{"formula": "cadmium thiogallate (CdGa2S4)", "xc": "r²SCAN", "magnetic moment [μB/atom]": 0.00}
{"formula": "P-4m2 CdZnTe2(112) [zincblende (110)] on I41/amd ZrSiO4(110)", "xc": "r2SCAN+rVV10", "work per unit area to separate the interface into two free surfaces [J m⁻²]": 0.43, "minimum atom–atom distance between film and substrate [Å]": 2.06, "interface dipole potential [eV]": -0.02}
{"formula": "Cu3(SeO3)2Cl2", "sg": "P-1", "xc": "r²SCAN", "computed min. direct gap [eV]": 1.07}
{"formula": "Er2NiAs2", "sg": "P6_3/mmc", "xc": "r2SCAN + spin-orbit coupling", "remark": "The undoped crystal's own electrons and holes change the coefficient by 10 μV/K or more up to 10²¹ per cm³ at 300 K, up to 10²¹ at 600 K and up to 10²¹ at 900 K, and the second set's often at heavier doping and lower temperature too. Those values, of which some even have their sign reversed, hang on the overlap, and on giving electrons and holes the same relaxation time. r2SCAN can close a real gap. In the DFT code and without spin-orbit coupling, HSE06 gives these bands no gap", "ratio of electrical conductivity to relaxation time at 300 K without doping [×10¹⁸ per Ω m s]": 88, "ratio of electrical conductivity to relaxation time at 600 K without doping [×10¹⁸ per Ω m s]": 92, "ratio of electrical conductivity to relaxation time at 900 K without doping [×10¹⁸ per Ω m s]": 96}